r2SCAN+D4 run on triclinic NbSe2Br2 (P-1, No. 2) finished: net magnetic moment = 0.00 μB per formula unit
r²SCAN run on tetragonal Cs4HgGa12Sb6P4 (I-42m, No. 121) finished: net magnetic moment = 0.00 μB per formula unit
r2SCAN+U run on monoclinic Li3Ni4O8 (C2/m, No. 12) finished: net magnetic moment = 1.00 μB per formula unit
r2SCAN+U run on rhombohedral Ba2GaWO6 (R-3m, No. 166) finished: net magnetic moment = 1.0 μB per formula unit
HSE06+D3 run on BaHgCdSb2 (Pnma) finished: net magnetic moment = 0.00 μB per formula unit
LDA run on CdMnSeTe (R3m) (remark: not the ground state) finished: net magnetic moment = 5.0 μB per formula unit
r²SCAN run on trigonal MnNiAs2 (P-3m1, No. 164) finished: net magnetic moment = 0.00 μB per formula unit
PBEsol run on berthierite (FeSb2S4) finished: net magnetic moment = 0.00 μB per formula unit
r2SCAN+rVV10 run on HgAu2S2 (I-42d) finished: net magnetic moment = 0.00 μB per formula unit
r2SCAN+U run on MnBrCl (Pmn21) finished: net magnetic moment = 0.00 μB per formula unit
r²SCAN run on Na2NiF6 (P321) finished: net magnetic moment = 0.00 μB per formula unit
vdW-DF-cx run on hexagonal Ba2RhCu (P6_3/mmc, No. 194) finished: net magnetic moment = 0.00 μB per formula unit